First-principles data

compound; space group; case; theory; remark; result
SmScRu₂Si₂ (011) surface; Pmn2₁; -; r2SCAN; -; specific surface energy 1.27 J/m²
P6/mmm ThNi2(0001) on Pca21 HfO2(100); -; -; r2SCAN+rVV10; this method failed a lab check: work of separation; separation work 1.69 J/m²
Ba₄HfTi₃O₁₂; I4mm; -; r2SCAN; -; "shortest Ti–O distance 1.82 angstrom; shortest Hf–O distance 2.07 angstrom; shortest Ba–O distance 2.83 angstrom"
NpFe₄Al₈; I4/mmm; Np-237 Mossbauer data; r2SCAN; -; isomer shift at Np nuclei (NpAl₂ standard) 4 mm/s
YMn₄Si₂ (110) surface; Cmmm; 14.7-Å-thick slab; HISS; doubtful: it includes the strain energy of another functional's geometry; specific surface energy 2.56 J/m²
NaPuW₂O₈; I4̄; -; r2SCAN; -; elastic stiffness C16 19.6 GPa
Na4B2O5; C2/c; at 300 K; r2SCAN; -; "κ_lat (a axis) 2.7 W/m·K; κ_ph ∥ b 1.9 W/m·K; c-axis lattice thermal conductivity 2.1 W/m·K"
AgHF2; P63/mmc; +2.4% biaxial strain in the (0001) plane, other dimensions held; HSE06; -; theoretical bandgap energy 3.81 eV
body-centered tetragonal BN; -; carriers: holes; full matrix elements in PBEsol, on HSE06's bands; -; full-matrix-element hole mobility 510 cm² V⁻¹ s⁻¹
La₂MgVO₆; P2₁/c; -; r2SCAN+U; -; "elastic shear modulus 84.6 GPa; elastic modulus 215 GPa; Poisson's ratio 0.27; calculated density 6.21 g/cm^3; bulk modulus −V(∂P/∂V) 155 GPa; universal elastic anisotropy (A_U) 0.07"
NaNd2IrO6; P21/c; -; r2SCAN; -; "elastic shear modulus 56.2 GPa; elastic modulus 147 GPa; Poisson's ratio 0.31; calculated density 7.69 g/cm^3; bulk modulus −V(∂P/∂V) 126 GPa; universal elastic anisotropy (A_U) 0.29"
Zr₂TiN; Immm; -; r2SCAN; -; "electrical resistivity due to phonon scattering at 300 K in the direction of highest conductivity, calculated with r²SCAN 21.87 uOhm cm; r2SCAN electrical resistivity anisotropy ratio (max/min) 2.52; Ziman resistivity ρ_e-ph at T = 77 K (r²SCAN) 4.41 uOhm cm; r2SCAN phonon-limited TCR at 300 K 0.387 % per K; τ_Drude (300 K, r2SCAN) 11.2 fs; Drude plasma frequency calculated with r2SCAN 3.52 eV"